Computed values

Sc₂ZnIn₃ (space group Fmmm, No. 69)
functional: DFT (r2SCAN)
plasma frequency ω_p: 3.74 eV
Fermi velocity v_F (rms): 4.92 ×10⁵ m/s
ρ_0 × λ: 18.4 ×10⁻¹⁶ Ω m²
smallest principal plasma frequency: 3.71 eV
maximum plasma frequency: 3.77 eV
product of bulk resistivity and mean free path (ρ_0λ) along the optimal axis: 17.9 ×10⁻¹⁶ Ω m²

Au2Al2Sn (space group P63/mmc)
functional: DFT (r2SCAN)
plasma frequency ω_p: 6.10 eV
Fermi velocity v_F (rms): 10.7 ×10⁵ m/s
ρ_0 × λ: 14.5 ×10⁻¹⁶ Ω m²
smallest principal plasma frequency: 3.86 eV
maximum plasma frequency: 6.95 eV
product of bulk resistivity and mean free path (ρ_0λ) along the optimal axis: 11.0 ×10⁻¹⁶ Ω m²

Ir₂FeAl (space group P4/mmm, No. 123)
functional: DFT (r2SCAN)
plasma frequency ω_p: 2.15 eV
Fermi velocity v_F (rms): 2.40 ×10⁵ m/s
ρ_0 × λ: 34.8 ×10⁻¹⁶ Ω m²
smallest principal plasma frequency: 0.70 eV
maximum plasma frequency: 2.59 eV
product of bulk resistivity and mean free path (ρ_0λ) along the optimal axis: 25.0 ×10⁻¹⁶ Ω m²

Sc₂Nb₂C₃ (space group C2/m, No. 12)
functional: DFT (r2SCAN)
plasma frequency ω_p: 3.43 eV
Fermi velocity v_F (rms): 3.63 ×10⁵ m/s
ρ_0 × λ: 16.2 ×10⁻¹⁶ Ω m²
smallest principal plasma frequency: 2.48 eV
maximum plasma frequency: 3.95 eV
product of bulk resistivity and mean free path (ρ_0λ) along the optimal axis: 13.2 ×10⁻¹⁶ Ω m²

Hf₃Mn₂Cu (space group P4/mmm, No. 123)
functional: DFT (r2SCAN)
plasma frequency ω_p: 4.78 eV
Fermi velocity v_F (rms): 4.13 ×10⁵ m/s
ρ_0 × λ: 9.83 ×10⁻¹⁶ Ω m²
smallest principal plasma frequency: 4.02 eV
maximum plasma frequency: 5.11 eV
product of bulk resistivity and mean free path (ρ_0λ) along the optimal axis: 8.22 ×10⁻¹⁶ Ω m²

RhPd₃Cu₁₂ (space group P4/mmm, No. 123)
functional: DFT (r2SCAN)
plasma frequency ω_p: 5.60 eV
Fermi velocity v_F (rms): 5.76 ×10⁵ m/s
ρ_0 × λ: 9.95 ×10⁻¹⁶ Ω m²
smallest principal plasma frequency: 5.47 eV
maximum plasma frequency: 5.67 eV
product of bulk resistivity and mean free path (ρ_0λ) along the optimal axis: 9.84 ×10⁻¹⁶ Ω m²

CaRh₅As₂ (space group Immm, No. 71)
functional: DFT (r2SCAN)
plasma frequency ω_p: 3.62 eV
Fermi velocity v_F (rms): 3.75 ×10⁵ m/s
ρ_0 × λ: 15.5 ×10⁻¹⁶ Ω m²
smallest principal plasma frequency: 3.06 eV
maximum plasma frequency: 3.88 eV
product of bulk resistivity and mean free path (ρ_0λ) along the optimal axis: 14.0 ×10⁻¹⁶ Ω m²

ScHfRh₂ (space group P4/mmm, No. 123)
functional: DFT (r2SCAN)
plasma frequency ω_p: 5.78 eV
Fermi velocity v_F (rms): 5.44 ×10⁵ m/s
ρ_0 × λ: 8.70 ×10⁻¹⁶ Ω m²
smallest principal plasma frequency: 5.55 eV
maximum plasma frequency: 6.21 eV
product of bulk resistivity and mean free path (ρ_0λ) along the optimal axis: 7.77 ×10⁻¹⁶ Ω m²